DFT results

Q: What does PET-MAD-S 1.6 (machine-learned potential) give for fluorite-type PtAl₂ in Fm3̄m?
A: The conventional cell volume is 206.9 Å³ and the number of formula units Z is 4.

Q: What does DFT-PBE give for Zr₃Fe₃BeGe₂ in P6̄2m?
A: The conventional cell volume is 136.6 Å³ and the number of formula units Z is 1.

Q: What does r2SCAN-L give for Ca₃FeO in Pm3̄m?
A: The conventional cell volume (Z = 1) is 109.1 Å³.

Q: What does DFT-PBEsol give for Sr₂Ca₂Mg₂P₂BiSb in Cm?
A: The conventional cell volume (20 atoms) is 563.5 Å³ and the volume per atom is 28.17 Å³.

Task: estimate the PET-OMat-S (machine-learned potential) result for Ag₂In₃Bi in Fmm2.
Answer: conventional cell volume 596.8 Å³ and number of formula units Z 4

Task: estimate the DFT (LDA) result for Sb₂Ge₂Se₅ in P3̄m1.
Answer: conventional cell volume (9 atoms) 212.3 Å³

Q: What does PW91 give for Sn₂Ge₃Si₃ in Cm?
A: The conventional cell volume is 405.0 Å³ and the number of formula units Z is 2.

Task: estimate the r2SCAN+rVV10 result for Cs₂Sn₂S₃ in C2/c.
Answer: conventional cell volume (28 atoms) 1039 Å³

Task: estimate the r2SCAN+D3(BJ) result for TaNbSe in P4/nmm.
Answer: conventional cell volume (Z = 2) 111.8 Å³

Task: estimate the DFT-r2SCAN result for Sb₂OSeS in P1 (remark: doubtful: the cells may differ in a second way, such as a distortion that only some of them made, so their differences needn't come from the stated change).
Answer: conventional cell volume 242.4 Å³ and number of formula units Z 2

Q: What does DFT-r2SCAN give for Ba6Pt3Ag in P21/m?
A: The conventional cell volume (20 atoms) is 767.0 Å³.

Task: estimate the r2SCAN+rVV10 result for AsPO₄ in R3.
Answer: conventional cell volume (hexagonal axes) 246.2 Å³ and number of formula units Z 3

Q: What does DFT-PBE give for TiNbN₂ in P4/mmm?
A: The conventional cell volume is 41.25 Å³ and the number of formula units Z is 1.

Task: estimate the DFT-r2SCAN result for Mg2Zn4S2TeSe3 in C2.
Answer: conventional cell volume 568.2 Å³, number of formula units Z 2 and volume per atom 23.67 Å³

Q: What does DFT-r2SCAN give for skutterudite NiP₃?
A: The conventional cell volume (32 atoms) is 474.2 Å³.

Task: estimate the DFT-r2SCAN result for TlBi₂O₆ in P4₂/mnm.
Answer: conventional cell volume (18 atoms) 261.9 Å³